crystal, symmetry, system, theory, calculated band gap [eV]
ZrMoNi2Si4, P4mm, -, HSE06, 0.0
Ti2CdAu intermetallic, "P21/m, #11", -, BEEF-vdW, 0.0
gallium aluminum arsenide (GaAl2As3), "Imm2, #44", at a pressure of 1 GPa, optB86b-vdW, 1.4
magnesium zirconium tin nitride (Mg2ZrSnN4), "P2/m, #10", -, r2SCAN, 2.0
Zr4PdAu intermetallic, "P4/mmm, #123", "(110)-oriented surface, film thickness 7.0 Å", HSE06, 0.0
Ce3ONSe2, "C2/m, #12", -, HSE06, 1.5
GdHBrF, "R-3m, #166", -, r2SCAN+rVV10, 3.6
RbSb2Se4, "P-1, #2", -, G0W0 with spin-orbit coupling, 1.7
ScAuAl, P-62c, -, HISS, 0.0
LaAgAs, P-6m2, -, r2SCAN, 0.0
MoSi4C5, "R3m, #160", -0.5% equibiaxial strain in (0001), r2SCAN, 0.0
AgZnAsO4, I-4, -, HSE06, 2.8